Ta4NiGa [I422]
functional: r2SCAN
resistivity times mean free path along worst axis: 14.2 ×10⁻¹⁶ Ω m²

Ba₂Pt₅Au₁₂ [R-3m, rhombohedral]
functional: r2SCAN
resistivity times mean free path along worst axis: 22.4 ×10⁻¹⁶ Ω m²

Pt₂CuIn [P4/mmm, tetragonal]
functional: r2SCAN
resistivity times mean free path along worst axis: 19.2 ×10⁻¹⁶ Ω m²

ordered ScIr₂Ga₀.₅Al₀.₅ [P4/mmm, tetragonal]
functional: r2SCAN
resistivity times mean free path along worst axis: 78.4 ×10⁻¹⁶ Ω m²

Cr₂MnZnN [Amm2, orthorhombic]
functional: r2SCAN
resistivity times mean free path along worst axis: 58.9 ×10⁻¹⁶ Ω m²

Zr2CuAl8 [P4/mmm]
functional: r2SCAN
resistivity times mean free path along worst axis: 17.1 ×10⁻¹⁶ Ω m²

CsCu2PtCl8 [R-3]
functional: r²SCAN+U+rVV10
resistivity times mean free path along worst axis: 414 ×10⁻¹⁶ Ω m²
spin polarisation of current: -100 %

BaLa₄Mg₅ [P4/mmm, tetragonal]
functional: r2SCAN
resistivity times mean free path along worst axis: 28.8 ×10⁻¹⁶ Ω m²
spin polarisation of current: 0.0 %

YGaAl [Pnma, orthorhombic]
functional: r2SCAN
resistivity times mean free path along worst axis: 27.9 ×10⁻¹⁶ Ω m²

Mg4Zn2Al [R-3m]
functional: r2SCAN
resistivity times mean free path along worst axis: 12.6 ×10⁻¹⁶ Ω m²

Au₃In₂Bi₂ [C2/m, monoclinic]
functional: r²SCAN+rVV10
resistivity times mean free path along worst axis: 23.5 ×10⁻¹⁶ Ω m²

Ni2HfSb [P63/mmc]
functional: r2SCAN
resistivity times mean free path along worst axis: 32.0 ×10⁻¹⁶ Ω m²

Sr₃In₄Ga₂ [C2/m, monoclinic]
functional: r2SCAN
resistivity times mean free path along worst axis: 57.6 ×10⁻¹⁶ Ω m²

Mg₃Rh₂Cu₃ [Pmmm, orthorhombic]
functional: r2SCAN
resistivity times mean free path along worst axis: 31.0 ×10⁻¹⁶ Ω m²

La5Ir2Sb [I4/mcm]
functional: r2SCAN
resistivity times mean free path along worst axis: 45.7 ×10⁻¹⁶ Ω m²
spin polarisation of current: -15 %

Sc2Ta4Al3C3 [C2/c]
functional: r2SCAN
resistivity times mean free path along worst axis: 27.2 ×10⁻¹⁶ Ω m²

Mg₆Cu₂Zn [Immm, orthorhombic]
functional: r2SCAN
resistivity times mean free path along worst axis: 18.0 ×10⁻¹⁶ Ω m²

BaAgAuZn [R3m, rhombohedral]
functional: r2SCAN
resistivity times mean free path along worst axis: 28.2 ×10⁻¹⁶ Ω m²

Hf6RhZn5 [Immm]
functional: r2SCAN
resistivity times mean free path along worst axis: 32.8 ×10⁻¹⁶ Ω m²

LaY₂C₆ [C2/m, monoclinic]
functional: r2SCAN
resistivity times mean free path along worst axis: 14.5 ×10⁻¹⁶ Ω m²

Ca₅AgZn₄ [P4/mmm, tetragonal]
functional: r2SCAN
resistivity times mean free path along worst axis: 13.1 ×10⁻¹⁶ Ω m²

Zr4RhPd [Cmmm]
functional: r2SCAN
resistivity times mean free path along worst axis: 14.9 ×10⁻¹⁶ Ω m²

Mg₂Rh₄GaGe [P4/mmm, tetragonal]
functional: r2SCAN
resistivity times mean free path along worst axis: 20.9 ×10⁻¹⁶ Ω m²

Ti₃PdPtIn₃ [P-6, hexagonal]
functional: r2SCAN
resistivity times mean free path along worst axis: 50.8 ×10⁻¹⁶ Ω m²
spin polarisation of current: -4 %